{"compound": "Sr₂NiAsO₆", "space_group": "Fm3̄m", "method": "r²SCAN+U", "plasma energy [eV]": 1.37, "rms electron group velocity at E_F [×10⁵ m/s]": 1.02, "ρ_0 × λ [×10⁻¹⁶ Ω m²]": 31.4, "degree of transport spin polarisation [%]": -100}
{"compound": "YMg₅Ag", "space_group": "Cmcm", "method": "DFT (r2SCAN)", "plasma energy [eV]": 3.78, "rms electron group velocity at E_F [×10⁵ m/s]": 5.68, "ρ_0 × λ [×10⁻¹⁶ Ω m²]": 21.0, "smallest principal plasma frequency [eV]": 3.41, "Drude plasma energy (maximum over directions) [eV]": 4.40, "product of bulk resistivity and mean free path (ρ_0λ) along the optimal axis [×10⁻¹⁶ Ω m²]": 16.4}
{"compound": "Pt₂Bi", "space_group": "C2/m", "method": "DFT (r2SCAN)", "plasma energy [eV]": 4.89, "rms electron group velocity at E_F [×10⁵ m/s]": 6.14, "ρ_0 × λ [×10⁻¹⁶ Ω m²]": 13.3, "smallest principal plasma frequency [eV]": 4.19, "Drude plasma energy (maximum over directions) [eV]": 5.38, "product of bulk resistivity and mean free path (ρ_0λ) along the optimal axis [×10⁻¹⁶ Ω m²]": 11.3}
{"compound": "Ag3PdCl8", "space_group": "R-3m", "method": "r²SCAN+rVV10", "plasma energy [eV]": 0.83, "rms electron group velocity at E_F [×10⁵ m/s]": 0.97, "ρ_0 × λ [×10⁻¹⁶ Ω m²]": 77.2, "smallest principal plasma frequency [eV]": 0.56, "Drude plasma energy (maximum over directions) [eV]": 0.93, "product of bulk resistivity and mean free path (ρ_0λ) along the optimal axis [×10⁻¹⁶ Ω m²]": 61.1}
{"compound": "Ca₂Pt₇CuP₃", "space_group": "I4̄m2", "method": "DFT (r2SCAN)", "plasma energy [eV]": 2.93, "rms electron group velocity at E_F [×10⁵ m/s]": 4.34, "ρ_0 × λ [×10⁻¹⁶ Ω m²]": 26.4, "smallest principal plasma frequency [eV]": 1.58, "Drude plasma energy (maximum over directions) [eV]": 3.41, "product of bulk resistivity and mean free path (ρ_0λ) along the optimal axis [×10⁻¹⁶ Ω m²]": 19.8}
{"compound": "RuZn", "space_group": "P4/nmm", "method": "DFT (r2SCAN)", "plasma energy [eV]": 3.39, "rms electron group velocity at E_F [×10⁵ m/s]": 3.99, "ρ_0 × λ [×10⁻¹⁶ Ω m²]": 21.9, "smallest principal plasma frequency [eV]": 3.25, "Drude plasma energy (maximum over directions) [eV]": 3.45, "product of bulk resistivity and mean free path (ρ_0λ) along the optimal axis [×10⁻¹⁶ Ω m²]": 21.3}
{"compound": "Pd₅Pt₂Cu₄", "space_group": "C2/m", "method": "DFT (r2SCAN)", "plasma energy [eV]": 3.42, "rms electron group velocity at E_F [×10⁵ m/s]": 2.56, "ρ_0 × λ [×10⁻¹⁶ Ω m²]": 13.1, "smallest principal plasma frequency [eV]": 2.82, "Drude plasma energy (maximum over directions) [eV]": 3.84, "product of bulk resistivity and mean free path (ρ_0λ) along the optimal axis [×10⁻¹⁶ Ω m²]": 11.0}
{"compound": "NiZnSi", "space_group": "Pnma", "method": "DFT (r2SCAN)", "plasma energy [eV]": 3.93, "rms electron group velocity at E_F [×10⁵ m/s]": 5.17, "ρ_0 × λ [×10⁻¹⁶ Ω m²]": 17.6, "smallest principal plasma frequency [eV]": 3.50, "Drude plasma energy (maximum over directions) [eV]": 4.33, "product of bulk resistivity and mean free path (ρ_0λ) along the optimal axis [×10⁻¹⁶ Ω m²]": 15.7}
{"compound": "VGa2Al8", "space_group": "C2/m", "method": "DFT (r2SCAN)", "plasma energy [eV]": 4.11, "rms electron group velocity at E_F [×10⁵ m/s]": 5.22, "ρ_0 × λ [×10⁻¹⁶ Ω m²]": 17.2, "smallest principal plasma frequency [eV]": 3.49, "Drude plasma energy (maximum over directions) [eV]": 4.70, "product of bulk resistivity and mean free path (ρ_0λ) along the optimal axis [×10⁻¹⁶ Ω m²]": 14.6}
{"compound": "SrMo₄O₁₂", "space_group": "Im3̄m", "method": "r²SCAN+U", "plasma energy [eV]": 4.19, "rms electron group velocity at E_F [×10⁵ m/s]": 7.11, "ρ_0 × λ [×10⁻¹⁶ Ω m²]": 20.0, "degree of transport spin polarisation [%]": 18}
{"compound": "Ti₂TaZn₃", "space_group": "P4/mmm", "method": "DFT (r2SCAN)", "plasma energy [eV]": 4.69, "rms electron group velocity at E_F [×10⁵ m/s]": 5.30, "ρ_0 × λ [×10⁻¹⁶ Ω m²]": 12.5, "smallest principal plasma frequency [eV]": 3.13, "Drude plasma energy (maximum over directions) [eV]": 5.30, "product of bulk resistivity and mean free path (ρ_0λ) along the optimal axis [×10⁻¹⁶ Ω m²]": 9.75}
{"compound": "CrMn3Ir12", "space_group": "P4/mmm", "method": "DFT (r2SCAN)", "plasma energy [eV]": 4.97, "rms electron group velocity at E_F [×10⁵ m/s]": 3.99, "ρ_0 × λ [×10⁻¹⁶ Ω m²]": 8.78, "smallest principal plasma frequency [eV]": 3.81, "Drude plasma energy (maximum over directions) [eV]": 5.45, "product of bulk resistivity and mean free path (ρ_0λ) along the optimal axis [×10⁻¹⁶ Ω m²]": 7.34}
{"compound": "Fe₂PtGa", "space_group": "P4/mmm", "method": "DFT (r2SCAN)", "plasma energy [eV]": 5.10, "rms electron group velocity at E_F [×10⁵ m/s]": 4.96, "ρ_0 × λ [×10⁻¹⁶ Ω m²]": 10.7, "smallest principal plasma frequency [eV]": 3.98, "Drude plasma energy (maximum over directions) [eV]": 5.57, "product of bulk resistivity and mean free path (ρ_0λ) along the optimal axis [×10⁻¹⁶ Ω m²]": 9.40}
{"compound": "PdZn₂Al₆", "space_group": "Immm", "method": "DFT (r2SCAN)", "plasma energy [eV]": 6.06, "rms electron group velocity at E_F [×10⁵ m/s]": 9.80, "ρ_0 × λ [×10⁻¹⁶ Ω m²]": 14.3, "smallest principal plasma frequency [eV]": 5.32, "Drude plasma energy (maximum over directions) [eV]": 6.46, "product of bulk resistivity and mean free path (ρ_0λ) along the optimal axis [×10⁻¹⁶ Ω m²]": 12.6}
{"compound": "GdCu₂", "space_group": "Imma", "method": "DFT (r2SCAN)", "plasma energy [eV]": 3.46, "rms electron group velocity at E_F [×10⁵ m/s]": 3.76, "ρ_0 × λ [×10⁻¹⁶ Ω m²]": 16.8, "smallest principal plasma frequency [eV]": 2.96, "Drude plasma energy (maximum over directions) [eV]": 3.81, "product of bulk resistivity and mean free path (ρ_0λ) along the optimal axis [×10⁻¹⁶ Ω m²]": 15.0}
{"compound": "CaAg6In6", "space_group": "Immm", "method": "DFT (r2SCAN)", "plasma energy [eV]": 4.98, "rms electron group velocity at E_F [×10⁵ m/s]": 7.59, "ρ_0 × λ [×10⁻¹⁶ Ω m²]": 16.2, "smallest principal plasma frequency [eV]": 4.50, "Drude plasma energy (maximum over directions) [eV]": 5.38, "product of bulk resistivity and mean free path (ρ_0λ) along the optimal axis [×10⁻¹⁶ Ω m²]": 14.4}
{"compound": "YMg₅Ag₂", "space_group": "Immm", "method": "DFT (r2SCAN)", "plasma energy [eV]": 5.14, "rms electron group velocity at E_F [×10⁵ m/s]": 6.90, "ρ_0 × λ [×10⁻¹⁶ Ω m²]": 13.5, "smallest principal plasma frequency [eV]": 5.01, "Drude plasma energy (maximum over directions) [eV]": 5.37, "product of bulk resistivity and mean free path (ρ_0λ) along the optimal axis [×10⁻¹⁶ Ω m²]": 12.4}
{"compound": "NbVW₁₄", "space_group": "Cmmm", "method": "DFT (r2SCAN)", "plasma energy [eV]": 6.66, "rms electron group velocity at E_F [×10⁵ m/s]": 8.64, "ρ_0 × λ [×10⁻¹⁶ Ω m²]": 10.3, "smallest principal plasma frequency [eV]": 6.54, "Drude plasma energy (maximum over directions) [eV]": 6.73, "product of bulk resistivity and mean free path (ρ_0λ) along the optimal axis [×10⁻¹⁶ Ω m²]": 10.0}
{"compound": "Sc₃ZrIr", "space_group": "C2/m", "method": "DFT (r2SCAN)", "plasma energy [eV]": 2.65, "rms electron group velocity at E_F [×10⁵ m/s]": 2.47, "ρ_0 × λ [×10⁻¹⁶ Ω m²]": 19.0, "smallest principal plasma frequency [eV]": 1.81, "Drude plasma energy (maximum over directions) [eV]": 3.58, "product of bulk resistivity and mean free path (ρ_0λ) along the optimal axis [×10⁻¹⁶ Ω m²]": 11.2}
{"compound": "Nb₂PtSe₂S₄", "space_group": "C2/m", "method": "r²SCAN+rVV10", "plasma energy [eV]": 2.32, "rms electron group velocity at E_F [×10⁵ m/s]": 5.50, "ρ_0 × λ [×10⁻¹⁶ Ω m²]": 52.2, "smallest principal plasma frequency [eV]": 0.35, "Drude plasma energy (maximum over directions) [eV]": 3.82, "product of bulk resistivity and mean free path (ρ_0λ) along the optimal axis [×10⁻¹⁶ Ω m²]": 20.1}
{"compound": "Pd₃Cu₂Au₇", "space_group": "Fmmm", "method": "DFT (r2SCAN)", "plasma energy [eV]": 6.80, "rms electron group velocity at E_F [×10⁵ m/s]": 9.69, "ρ_0 × λ [×10⁻¹⁶ Ω m²]": 10.7, "smallest principal plasma frequency [eV]": 6.61, "Drude plasma energy (maximum over directions) [eV]": 6.98, "product of bulk resistivity and mean free path (ρ_0λ) along the optimal axis [×10⁻¹⁶ Ω m²]": 10.1}
{"compound": "NbV₃Se₂S₆", "space_group": "Pmm2", "method": "r²SCAN+rVV10", "plasma energy [eV]": 0.45, "rms electron group velocity at E_F [×10⁵ m/s]": 1.18, "ρ_0 × λ [×10⁻¹⁶ Ω m²]": 327, "smallest principal plasma frequency [eV]": 0.44, "Drude plasma energy (maximum over directions) [eV]": 0.45, "product of bulk resistivity and mean free path (ρ_0λ) along the optimal axis [×10⁻¹⁶ Ω m²]": 289}
{"compound": "Sc₄Pt₂ZnGa", "space_group": "R3̄m", "method": "DFT (r2SCAN)", "plasma energy [eV]": 4.31, "rms electron group velocity at E_F [×10⁵ m/s]": 5.42, "ρ_0 × λ [×10⁻¹⁶ Ω m²]": 15.3, "smallest principal plasma frequency [eV]": 4.30, "Drude plasma energy (maximum over directions) [eV]": 4.32, "product of bulk resistivity and mean free path (ρ_0λ) along the optimal axis [×10⁻¹⁶ Ω m²]": 15.3}
{"compound": "Ta₂BAs", "space_group": "P6₃/mmc", "method": "DFT (r2SCAN)", "plasma energy [eV]": 2.96, "rms electron group velocity at E_F [×10⁵ m/s]": 4.87, "ρ_0 × λ [×10⁻¹⁶ Ω m²]": 29.7, "smallest principal plasma frequency [eV]": 2.80, "Drude plasma energy (maximum over directions) [eV]": 3.27, "product of bulk resistivity and mean free path (ρ_0λ) along the optimal axis [×10⁻¹⁶ Ω m²]": 29.6}